Computed values

1. SrRhZnIn (R3m, no. 160), Pt substituting for Rh, sublattice concentration 1/8: HSE06 energy of substitution -0.8 eV
2. TiMo3Se2Te6 (P3m1), Cl substituting for Te (site 1 of 6), 1 in 18: r2SCAN (remark: doubtful: it includes the strain energy of another functional's geometry) energy of substitution 0.1 eV
3. Y3Sc3In2N8 (Pm, no. 6), Hg substituting for In (site 1 of 2), sublattice concentration 1/4: r2SCAN energy of substitution 3.1 eV
4. A15 Nb3Ir, Li substituting for Nb, sublattice concentration 1/24: rev-vdW-DF2 (remark: doubtful: it includes the strain energy of another functional's geometry) energy of substitution 1.4 eV
5. HfZrSn (P4/nmm, no. 129), Ga substituting for Sn, sublattice concentration 1/8: PBEsol energy of substitution 0.2 eV
6. InGa4Al3Sb8 (Cm, no. 8), Se substituting for Sb (site 2 of 8), sublattice concentration 1/24: HSE06 (remark: doubtful) energy of substitution -0.1 eV
7. Ca3AuSn3Ge2 (P31m, no. 157), Na substituting for Ca, sublattice concentration 1/9: PBEsol energy of substitution 1.2 eV
8. orthorhombic silicon diselenide (Ibam, no. 72), Re substituting for Si, sublattice concentration 1/16: r2SCAN (remark: doubtful: it includes the strain energy of another functional's geometry) energy of substitution 2.8 eV